According to DFT (r2SCAN), GaAl2As3 (space group Cc) (at 600 kelvin) has a lattice thermal conductivity within one 100 nm grain (a) of 7.4 W/(m K), a lattice thermal conductivity within one 100 nm grain (b) of 6.7 W/(m K) and a lattice thermal conductivity within one 100 nm grain (c) of 7.5 W/(m K).

At the DFT (r2SCAN) level, Ba2CuTeO6 (space group I4/mmm) (at 600 K) shows a lattice thermal conductivity within one 100 nm grain (a) of 2.1 W/(m K), a lattice thermal conductivity within one 100 nm grain (b) of 2.1 W/(m K) and a lattice thermal conductivity within one 100 nm grain (c) of 1.1 W/(m K).

According to DFT (r2SCAN), BaAl2Ti2O8 (space group P-3) (at 600 kelvin) has a lattice thermal conductivity within one 100 nm grain (a) of 2.2 W/(m K), a lattice thermal conductivity within one 100 nm grain (b) of 2.2 W/(m K) and a lattice thermal conductivity within one 100 nm grain (c) of 1.3 W/(m K).

According to DFT (r2SCAN), CuMnCrS4 (space group Imma) (at 600 kelvin) (remark: metallic, and in good metals electrons carry most of the heat; the lattice part leaves out scattering by electrons, so may be too high) has a lattice thermal conductivity within one 100 nm grain (a) of 3.7 W/(m K), a lattice thermal conductivity within one 100 nm grain (b) of 3.9 W/(m K) and a lattice thermal conductivity within one 100 nm grain (c) of 3.8 W/(m K).

At the r²SCAN+rVV10 level, CuIn5Se4S4 (space group P-42m) (at 600 kelvin) shows a lattice thermal conductivity within one 100 nm grain (a) of 1.3 W/(m K), a lattice thermal conductivity within one 100 nm grain (b) of 1.3 W/(m K) and a lattice thermal conductivity within one 100 nm grain (c) of 0.90 W/(m K).

According to DFT (r2SCAN), Sr6(BP4O16)(PO4) (space group I-4c2) (at 300 K) has a lattice thermal conductivity within one 100 nm grain (a) of 0.78 W/(m K), a lattice thermal conductivity within one 100 nm grain (b) of 0.78 W/(m K) and a lattice thermal conductivity within one 100 nm grain (c) of 0.67 W/(m K).

According to DFT (r2SCAN), MnSiN2 (space group Pna21) (at 300 kelvin) has a lattice thermal conductivity within one 100 nm grain (a) of 11 W/(m K), a lattice thermal conductivity within one 100 nm grain (b) of 12 W/(m K) and a lattice thermal conductivity within one 100 nm grain (c) of 11 W/(m K).

At the r²SCAN+rVV10 level, ZnMnAl4Se8 (space group P-4) (at 300 kelvin) shows a lattice thermal conductivity within one 100 nm grain (a) of 3.4 W/(m K), a lattice thermal conductivity within one 100 nm grain (b) of 3.4 W/(m K) and a lattice thermal conductivity within one 100 nm grain (c) of 3.7 W/(m K).

According to DFT (r2SCAN), FeSbSe (space group P21/c) (at 600 K) has a lattice thermal conductivity within one 100 nm grain (a) of 5.0 W/(m K), a lattice thermal conductivity within one 100 nm grain (b) of 5.0 W/(m K) and a lattice thermal conductivity within one 100 nm grain (c) of 5.1 W/(m K).

According to r²SCAN+rVV10, Ba8SrSb6 (space group R-3) (at 600 kelvin) has a lattice thermal conductivity within one 100 nm grain (a) of 0.46 W/(m K), a lattice thermal conductivity within one 100 nm grain (b) of 0.46 W/(m K) and a lattice thermal conductivity within one 100 nm grain (c) of 0.42 W/(m K).

At the r²SCAN+U level, MgCo3MnO8 (space group C2) (at 600 kelvin) shows a lattice thermal conductivity within one 100 nm grain (a) of 11 W/(m K), a lattice thermal conductivity within one 100 nm grain (b) of 12 W/(m K) and a lattice thermal conductivity within one 100 nm grain (c) of 6.5 W/(m K).

At the DFT (r2SCAN) level, AlCmO3 (space group R-3c) (at 600 K) shows a lattice thermal conductivity within one 100 nm grain (a) of 2.9 W/(m K), a lattice thermal conductivity within one 100 nm grain (b) of 2.9 W/(m K) and a lattice thermal conductivity within one 100 nm grain (c) of 4.0 W/(m K).

At the DFT (r2SCAN) level, InAl2P3 (space group Cc) (at 600 K) shows a lattice thermal conductivity within one 100 nm grain (a) of 4.5 W/(m K), a lattice thermal conductivity within one 100 nm grain (b) of 3.7 W/(m K) and a lattice thermal conductivity within one 100 nm grain (c) of 5.0 W/(m K).

At the DFT (r2SCAN) level, CuZrTiO5 (space group P212121) (at 600 K) shows a lattice thermal conductivity within one 100 nm grain (a) of 2.4 W/(m K), a lattice thermal conductivity within one 100 nm grain (b) of 2.2 W/(m K) and a lattice thermal conductivity within one 100 nm grain (c) of 1.8 W/(m K).

According to DFT (r2SCAN), PdInTaO6 (space group P42nm) (at 300 kelvin) has a lattice thermal conductivity within one 100 nm grain (a) of 8.7 W/(m K), a lattice thermal conductivity within one 100 nm grain (b) of 8.7 W/(m K) and a lattice thermal conductivity within one 100 nm grain (c) of 7.5 W/(m K).

At the DFT (r2SCAN) level, CsUO3Cl (space group P21/m) (at 300 kelvin) shows a lattice thermal conductivity within one 100 nm grain (a) of 0.52 W/(m K), a lattice thermal conductivity within one 100 nm grain (b) of 1.9 W/(m K) and a lattice thermal conductivity within one 100 nm grain (c) of 0.33 W/(m K).